First-principles data

Ca3TeO6 [P21/c] by r2SCAN meta-GGA → Frohlich constant for electrons 2.57, polaronic binding energy of a conduction electron 163 meV, m*_pol (electron) 0.98 m0, average ħω_LO 61 meV
AlBNP(11-20) surface [P3m1], 4.7 Å film by WC → surface ionization potential 5.42 eV
MgPt2Au [I4/mmm] by r2SCAN meta-GGA → N(EF) 0.39 per eV per atom
CuZnRhF6 [P42nm], at 300 K by r2SCAN meta-GGA → κ_lat 3.0 W/m-K, lattice thermal conductivity κl in the absence of isotopic disorder 3.1 W/m-K, phonon thermal conductivity for a grain size of 100 nm 2.5 W/m-K, thermal diffusivity of the lattice 1.0 mm²/s, CV per unit volume 3.00 MJ/(m³ K), heat-capacity-weighted anharmonic linewidth-to-frequency ratio in percent 4.5
B1 magnesium oxide (100)/rhombohedral RbTmS2 (0001) by r2SCAN+rVV10 with HSE06 band edges (remark: 4f levels left out) → valence band offset ΔEv (positive if lower in RbTmS2) -3.99 eV, conduction band offset ΔEc (positive if lower in RbTmS2) -0.478 eV
Ti2Cr3 [I4/mmm] by r2SCAN meta-GGA → formation energy 0.23 eV atom⁻¹
Sr8CoBi3N3 [P4/mmm] by r2SCAN+rVV10, at 300 K with vibrations → r2SCAN volume at 300 K including vibrational effects 26.98 A^3/atom
In2RuAlO6 [R-3] by WC → density of states within about 0.2 eV of the Fermi energy 0.402 states/eV per atom, spin polarisation of the electronic states near the Fermi level -96.52 %, maximum local spin moment 0.754 μ_B